DFT results

HSE06 run on CrSbTe₃ (Pnma, #62) finished: calculated least direct gap = 1.01 eV, calculated band gap with spin-orbit coupling = 0.83 eV
HSE06 run on RhCoBaO₆ (P1, #1) finished: calculated least direct gap = 1.49 eV